Simulation summary

[r²SCAN] monoclinic AgSCN: unit cell volume (32 atoms) = 572.2 Å³, volume per atom = 17.88 Å³
[PBEsol] HfZrSn2O8 (I-4): unit cell volume = 270.7 Å³, number of formula units Z = 2, volume per atom = 11.28 Å³
[r²SCAN] InGa2BAs4 (Pm): unit cell volume = 173.6 Å³, number of formula units Z = 1
[rev-vdW-DF2] Cs2CdS2 (Ibam): volume of the conventional unit cell = 710.2 Å³, number of formula units Z = 4